Crystal, Space group, Case, Method, Remark, Result, experiment
vanadium(IV) oxyfluoride, Pnn2, "N-on-O substitution (N_O), 1 of 8 replaced", HSE06, doubtful, calculated maximum bandgap in the neighbourhood of the Fermi energy 3.290 eV, -
dicalcium stannate, Pbam, "vanadium-on-Ca substitution, 1 of 8 replaced", r2SCANh, -, calculated maximum bandgap in the neighbourhood of the Fermi energy 2.709 eV; calculated HOMO-LUMO gap 1.353 eV; net spin magnetization integrated over the cell 3 μB; largest local magnetic moment (spin contribution) 2.413 μB, undoped Ca2SnO4 (Pbam): band gap = 5.05 eV
Al₃In₂BAs₆, Cm, "neutral Al vacancy defect (VAl) (site 1 of 3), 36-atom host supercell", LDA, -, calculated maximum bandgap in the neighbourhood of the Fermi energy 0.324 eV; calculated HOMO-LUMO gap 0.000 eV, -
Ag₅F₃Br₂, C2/m, -, GAM, -, calculated maximum bandgap in the neighbourhood of the Fermi energy 0.637 eV; calculated HOMO-LUMO gap 0.637 eV, -
NaKPH, P3m1, -, M08-SO, -, calculated maximum bandgap in the neighbourhood of the Fermi energy 2.981 eV; calculated HOMO-LUMO gap 2.981 eV, -
MoY₆O₁₂, R3̄, "Se-on-O substitution (SeO) (next to 4 Y), 1 of 36 replaced", HSE06, doubtful: the cell isn't fully relaxed, calculated maximum bandgap in the neighbourhood of the Fermi energy 2.705 eV; calculated HOMO-LUMO gap 2.705 eV, -
Cd₃Se₂Te, Fdd2, "neutral Te vacancy defect (VTe), 24-atom host supercell", HISS, -, calculated maximum bandgap in the neighbourhood of the Fermi energy 1.869 eV; calculated HOMO-LUMO gap 1.869 eV, -
Ba3SeF3, R-3, -, HSE06, -, calculated maximum bandgap in the neighbourhood of the Fermi energy 2.729 eV; calculated HOMO-LUMO gap 0.982 eV, -